DFT results

compound  space group  method  calculated band gap [eV]
CaBiRh2O6  R3  hybrid DFT (HSE06)  0.31